First-principles data

compound & symmetry & theory & result \\
\hline
TaTe & R3m, No. 160 & r2SCAN & unit cell volume (hexagonal axes) 305.0 Å³; number of atoms in the cell 12 \\
ferroelectric LiTaO3 & R3c & PBE & unit cell volume (hexagonal axes) 324.6 Å³; number of formula units Z 6 \\
zinc tin phosphide (ZnSnP₂) & P4̄m2, No. 115 & r2SCAN & unit cell volume 90.28 Å³; number of formula units Z 1 \\
thallium indium diselenide (TlInSe₂) & I4/mcm, No. 140 & PET-MAD-S 1.6 (machine-learned potential) & unit cell volume 462.3 Å³; number of formula units Z 4 \\
Ni₃GeSi₂ & Pmm2, No. 25 & PBE & unit cell volume (Z = 2) 147.6 Å³ \\
Mn4NiAuN2 & P-6m2 & PBEsol & unit cell volume 85.50 Å³; number of atoms in the cell 8; volume per atom 10.69 Å³ \\
Mg3Pd4Bi & Im-3m & r2SCAN & unit cell volume 272.6 Å³; number of formula units Z 2; volume per atom 17.04 Å³ \\
Ti₁₅ReS₃₂ & Cm, No. 8 & r2SCAN & unit cell volume (Z = 2) 1885 Å³; volume per atom 19.64 Å³ \\
LuSbI₆ & C2, No. 5 & rVV10 & unit cell volume 663.7 Å³; number of formula units Z 2; volume per atom 41.48 Å³ \\
Co₃Al₂ & P4/mmm, No. 123 & PBEsol & unit cell volume 111.3 Å³; number of formula units Z 2 \\
Sr₂CrRuO₅ & I4mm, No. 107 & r2SCAN & unit cell volume (18 atoms) 236.2 Å³ \\
Cu3Sn & I4/mmm & SG4 & unit cell volume 110.6 Å³; number of formula units Z 2 \\
LiZrNO & P6̄m2, No. 187 & LDA & unit cell volume 46.79 Å³; number of formula units Z 1 \\
TaNi₂Si₃ & P4̄m2, No. 115 & HSE06 & unit cell volume (Z = 1) 84.31 Å³ \\
SrRhPtSi & Cmcm, No. 63 & r2SCAN & unit cell volume (16 atoms) 309.4 Å³ \\
HfMnIr₂ & Fm3̄m, No. 225 & PET-OMat-S (machine-learned potential) & unit cell volume 255.8 Å³; number of formula units Z 4; volume per atom 15.99 Å³ \\
TiSiS₄ & P2, No. 3 & PBE & unit cell volume (Z = 3) 567.1 Å³; volume per atom 31.51 Å³ \\
NbMo₂Ru₉ & P3̄m1, No. 164 & SevenNet-0 (machine-learned potential) & unit cell volume 176.0 Å³; number of atoms in the cell 12 \\
Li2MgGe & Fm-3m & r2SCAN & unit cell volume (Z = 4) 250.1 Å³ \\
Ca₂Rh₃Zn & R3̄m, No. 166 & r²SCAN+D3(BJ) & unit cell volume (hexagonal axes) 311.5 Å³; number of formula units Z 3; volume per atom 17.31 Å³ \\
hafnium diselenide (HfSe₂) & R3̄m, No. 166 & LDA & unit cell volume (hexagonal axes, Z = 3) 216.1 Å³ \\
Mg₄W₃O₁₄ & P1̄, No. 2 & r²SCAN+U & unit cell volume (Z = 2) 470.0 Å³ \\
MgRh₂Ga & Fm3̄m, No. 225 & PBEsol & unit cell volume (16 atoms) 220.0 Å³ \\
SrAl4 & I4/mmm & AM05 & unit cell volume 216.8 Å³; number of formula units Z 2 \\